Crystal	Space group	System	Functional	Remark	Result
Sn2Sr3N2	#139	-	DFT (r2SCAN)	-	mean Sr Bader volume 19.0 Å^3; mean Sn Bader volume 36.2 Å^3; mean N Bader volume 18.5 Å^3
NiW0.5Mo0.5O4	#13	substitutionally disordered alloy	r²SCAN+U	-	volume per atom 10.7 Å^3/atom
Cu3Ni4Si	#139	-	DFT (r2SCAN)	-	bare Drude plasma energy 5.43 eV; lowest of the three principal unscreened plasma energies 4.80 eV; lowest volume plasmon energy Ep 16.01 eV; plasmonic quality factor −ε1/ε2 at 633 nm 0.52; αs (opaque sample) 35 %; light transmittance τv of a 10 nm layer 27 %
ordered AlP0.5Sb0.5	#26	-	DFT-PBEsol	-	wavenumber of the lowest-lying optical phonon at the Brillouin zone centre (negative if imaginary) 50.59 cm^-1; mean phonon thermal conductivity κph at a temperature of 300 K 24.56 W m-1 K-1; direction-averaged lattice contribution to the thermal conductivity at 300 K with every element isotopically pure 24.87 W m-1 K-1
amorphous In48Sn26Zn26 oxide	-	-	DFT (r2SCAN)	a learned potential made the glass	εs 15.6
NbZrGe2Sb2	#99	-	DFT (r2SCAN)	-	electric field gradient (EFG) Vzz at zirconium nuclei -2.39 ×10²¹ V/m²; asymmetry parameter of the electric field gradient at Zr 0.00; absolute value of eQV_zz/h at the zirconium nucleus 10.2 MHz; Zr NQR frequency ν_NQR (highest line) 3.05 MHz; electric field gradient (EFG) Vzz at niobium nuclei -5.93 ×10²¹ V/m²; asymmetry parameter of the electric field gradient at Nb 0.00
AgC2N3	#152	-	r²SCAN+rVV10 shifted to the HSE06 gap	-	n⊥c (λ = 589 nm) 1.79; index of refraction along c at a wavelength of 589 nm 2.51
TlLiKI3	#11	-	r²SCAN+rVV10	-	mean K Bader volume 23.0 Å^3; mean Li Bader volume 4.1 Å^3; mean Tl Bader volume 34.0 Å^3; mean I Bader volume 55.6 Å^3